Computed values

Zn4MgO5 (space group P3m1, #156)
functional: r2SCAN meta-GGA
cell volume V: 236.8 Å³
number of atoms in the cell: 20

MgLiCl2Br (space group P2_1/m, #11)
functional: r2SCAN meta-GGA
cell volume V (Z = 2): 225.3 Å³
volume per atom: 22.53 Å³

3R-niobium diselenide
functional: r²SCAN+rVV10
cell volume V (hexagonal axes): 203.0 Å³
number of atoms in the cell: 9

high-barium disilicate
functional: r2SCAN meta-GGA
cell volume V: 1465 Å³
number of atoms in the cell: 96
volume per atom: 15.26 Å³

Rb2NH2Cl (space group R-3m, #166)
functional: r²SCAN+rVV10
cell volume V (hexagonal axes): 779.4 Å³
number of atoms in the cell: 36

elpasolite cesium sodium yttrium chloride
functional: PET-OMat-S (machine-learned potential)
cell volume V (Z = 4): 1296 Å³
volume per atom: 32.40 Å³

Sn2HfSe6 (space group R-3, #148)
functional: HSE06+D3
cell volume V (hexagonal axes): 722.6 Å³
number of formula units Z: 3

Tc7Ti9Sr16O48 (space group Fm-3m, #225)
functional: r²SCAN+U
cell volume V (320 atoms): 3898 Å³

AlGa4In2Sb7 (space group Imm2, #44)
functional: GGA-PBEsol
cell volume V: 848.6 Å³
number of atoms in the cell: 28

AlPO4 (space group Cmcm)
functional: GGA-PBEsol
cell volume V: 233.0 Å³
number of formula units Z: 4
volume per atom: 9.707 Å³

In2Au2Ca (space group I4/mmm, #139)
functional: r2SCAN meta-GGA
cell volume V (Z = 2): 236.9 Å³
volume per atom: 23.69 Å³

zirconium germanate (ZrGeO4) (space group P-4m2, #115)
functional: rigid-ion Morse (force field)
cell volume V: 65.31 Å³
number of formula units Z: 1

BiGaO4 (space group Cmmm, #65)
functional: HISS
cell volume V (Z = 2): 136.1 Å³

AlNiCo3Ge3 (space group R3, #146)
functional: r2SCAN meta-GGA
cell volume V (hexagonal axes): 287.0 Å³
number of formula units Z: 3

Ag3Zn3In (space group P63/m)
functional: r2SCAN meta-GGA
cell volume V (Z = 2): 232.7 Å³

Cu2YLaGe2 (space group P-3m1, #164)
functional: GGA-PBEsol
cell volume V (Z = 1): 118.8 Å³
volume per atom: 19.79 Å³